Computed values

Crystal  Symmetry  Method  Result
C₅H₃Ag₂N₂O₅V  P-1  r²SCAN+rVV10  energy above the convex hull 246 meV atom⁻¹; E_coh per atom 5.15 eV per atom; crystal density 3.71 g/cm3
LuCsTe₃O₈  R-3  r²SCAN  energy above the convex hull 0.0 meV atom⁻¹; E_coh per atom 4.46 eV per atom; crystal density 6.09 g/cm3; formation energy per atom including spin-orbit coupling -1.791 eV per atom
LuCrO3  Pnma  r²SCAN+U  energy above the convex hull 0.0 meV atom⁻¹; crystal density 8.58 g/cm3
InK₂AsCl₆  R3  r²SCAN+rVV10  energy above the convex hull 219 meV atom⁻¹; E_coh per atom 2.98 eV per atom; crystal density 2.68 g/cm3